{"formula": "CdCuCl₄", "sg": "I4̄", "xc": "GGA-PBE", "volume of the conventional unit cell (12 atoms) [Å³]": 349.1, "volume per atom [Å³]": 29.09}
{"formula": "2H delafossite AgAlO₂", "xc": "LDA", "unit cell volume [Å³]": 84.35, "number of atoms in the cell": 8, "volume per atom [Å³]": 10.54}
{"formula": "SrScPO", "sg": "Pmc2₁", "xc": "r2SCANh", "volume of the unit cell (Z = 2) [Å³]": 190.3}
{"formula": "SrCu₂Sn₂", "sg": "P1̄", "xc": "GGA-PBEsol", "conventional cell volume (5 atoms) [Å³]": 108.5}